K2CuMgCl5 [Cmc21] / r2SCAN+rVV10 / conduction-band effective mass: 0.42 m_e
M-fergusonite NbLuO4, +1% uniaxial deformation along [010] / GGA-PBEsol (remark: doubtful) / conduction-band effective mass: 1.53 m_e
calcium actinium cobalt oxide (CaAc2CoO6) [#14] / r2SCAN+U / conduction-band effective mass: 13.00 m_e
WNa2O2F4 [#60] / r²SCAN / conduction-band effective mass: 12.00 m_e
InBaBrCl2 [#11] / r2SCAN+rVV10 / conduction-band effective mass: 1.10 m_e
C3H6N8 [#2], under an applied pressure of 4 GPa / rVV10 / conduction-band effective mass: 4.12 m_e
TlHSO4 [#11] / r²SCAN / conduction-band effective mass: 0.63 m_e
Rh3Li3GeO8 [#166] / r²SCAN / conduction-band effective mass: 1.10 m_e
C38H34N6O2 [#2] / r2SCAN+rVV10 / conduction-band effective mass: 2.80 m_e
strontium gold oxide (Sr5Au2O8) [#139] / r²SCAN / conduction-band effective mass: 0.60 m_e
Na2Se·5H2O [#63] / r2SCAN+rVV10 / conduction-band effective mass: 0.40 m_e
(VO)3(AsO4)2·2H2O [#2] / r2SCAN+U / conduction-band effective mass: 3.10 m_e
CdBF4I [#12] / r2SCAN+rVV10 / conduction-band effective mass: 0.59 m_e
C6H2B2Cl2S4 [#2], under an applied pressure of 2 GPa / HSE06+D3 (remark: doubtful) / conduction-band effective mass: 2.75 m_e
Ti2I5Br [#38] / r2SCAN+U+rVV10 / conduction-band effective mass: 3.50 m_e
mercury scandium chloride (HgScCl3) [#148] / r2SCAN+rVV10 / conduction-band effective mass: 4.10 m_e
AlSiO3 [#162] / HISS / conduction-band effective mass: 2.49 m_e
LiC2N3 [#63] / LDA (remark: doubtful) / conduction-band effective mass: 1.04 m_e
lanthanum thorium tantalum nitride (LaThTaN4) [#107] / r²SCAN / conduction-band effective mass: 0.23 m_e
Sn2Ge2STeSe2 [#6] / r²SCAN / conduction-band effective mass: 0.25 m_e
TeSe2 [#166] / r2SCAN+rVV10 / conduction-band effective mass: 0.11 m_e
potassium palladium hydride (K3PdH3) [#136] / r²SCAN / conduction-band effective mass: 0.71 m_e
CsCrP2TeS6 [C2] / r2SCAN+rVV10 / conduction-band effective mass: 5.30 m_e
cinnabar (HgS) [#154], +1.5% shear deformation between [1-100] and [11-20] / MS0 / conduction-band effective mass: 0.72 m_e; vs expt.: unstrained HgS (sphalerite, F-43m): electron mass 0.045 m_e